Simulation summary

- Sr2W2N5 (C2/m): PET-OMAD-S (machine-learned potential) unit cell volume 278.9 Å³, number of formula units Z 2, volume per atom 15.49 Å³
- tetragonal YNb2Ru3 (#123): OFR2 unit cell volume 101.4 Å³, number of atoms in the cell 6, volume per atom 16.91 Å³
- orthorhombic SrO2 (#63): r2SCAN unit cell volume (12 atoms) 208.5 Å³, volume per atom 17.37 Å³
- BaSr3Zr4O12 (Amm2): PBEsol unit cell volume 557.3 Å³, number of formula units Z 2
- hexagonal SiO2 (#182): BKS (force field) unit cell volume (12 atoms) 202.8 Å³
- rhombohedral Al2CO (#166): WC unit cell volume (hexagonal axes, Z = 6) 239.9 Å³
- cubic AlIn3Se4 (#221): r2SCAN unit cell volume (8 atoms) 192.2 Å³
- rhombohedral Sc2O3 (#167): SevenNet-l3i5 (machine-learned potential) unit cell volume (hexagonal axes, 30 atoms) 358.9 Å³, volume per atom 11.96 Å³
- trigonal CsTlTe (#156): PBEsol unit cell volume (Z = 1) 131.2 Å³
- trigonal B2NP (#164): LDA unit cell volume (Z = 1) 30.02 Å³
- CaNi5N4 (Pmm2): r2SCAN unit cell volume (20 atoms) 302.8 Å³
- trigonal SrSc2TiO6 (#164): PBEsol unit cell volume (Z = 1) 127.9 Å³
- Ba2Zn3TlSn4 (P-4m2): SOGGA11 unit cell volume 290.9 Å³, number of formula units Z 1
- monoclinic Te2I (#12): r²SCAN+D3(BJ) unit cell volume (12 atoms) 467.8 Å³
- orthorhombic NaScH4 (#63): PET-MAD-S 1.6+D3(BJ) (machine-learned potential) (remark: doubtful: it relaxed to a cell whose proportions differ from the given one's by over 8%) unit cell volume (Z = 4) 253.8 Å³
- In4AlP5 (R3m): PBE unit cell volume (hexagonal axes) 757.2 Å³, number of formula units Z 3
- rhombohedral NbMo (#166): r2SCAN unit cell volume (hexagonal axes) 103.2 Å³, number of atoms in the cell 6
- hexagonal HfNiAs (#194): HSE12s unit cell volume 92.73 Å³, number of formula units Z 2
- orthorhombic Sc3Pt2Ga9 (#71): r2SCAN unit cell volume 476.3 Å³, number of formula units Z 2
- monoclinic Y2IrZn (#11): r2SCAN unit cell volume 178.1 Å³, number of formula units Z 2
- tetragonal CdCu2S2 (#139): PBEsol unit cell volume 161.6 Å³, number of formula units Z 2
- Ba2TiMoO6 (Fm-3m): MACE-MPA-0 (machine-learned potential) unit cell volume 548.5 Å³, number of atoms in the cell 40, volume per atom 13.71 Å³
- rhombohedral InAl4P5 (#160): PET-OMAD-S (machine-learned potential) unit cell volume (hexagonal axes) 641.5 Å³, number of formula units Z 3
- cubic Mg6Ga2N (#225): PET-OMat-S (machine-learned potential) unit cell volume 648.7 Å³, number of atoms in the cell 36
- hexagonal Sr3PBi (#187): PET-OMat-S (machine-learned potential) unit cell volume (5 atoms) 216.9 Å³
- rhombohedral Li2NbBiO6 (#148): MACE-MPA-0 (machine-learned potential) unit cell volume (hexagonal axes, 30 atoms) 357.0 Å³
- triclinic PdO2F2 (#2): SevenNet-0+D3(BJ) (machine-learned potential) unit cell volume 124.4 Å³, number of atoms in the cell 10
- orthorhombic MgZr3 (#25): MS1 unit cell volume (4 atoms) 91.52 Å³
- Pt3Pd2Ni2 (R3m): EAM (force field) unit cell volume (hexagonal axes, Z = 3) 293.2 Å³
- tetragonal IrNi2Cu2 (#139): PBEsol unit cell volume 116.4 Å³, number of formula units Z 2, volume per atom 11.64 Å³
- tetragonal AgAuAl2Se4 (#82): r2SCAN unit cell volume (Z = 2) 390.4 Å³, volume per atom 24.40 Å³
- rhombohedral Be2Zn3Se3Te2 (#160): PBEsol unit cell volume (hexagonal axes, Z = 3) 669.0 Å³